[DFT-r2SCAN] YPt9Al2 (P4/mmm): bulk resistivity times mean free path along the axis where the product is largest = 22.6 ×10⁻¹⁶ Ω m²
[DFT-r2SCAN] Ba2CaPt2 (Immm) (remark: elastically unstable): crystallographic density Dx = 7.56 g cm⁻³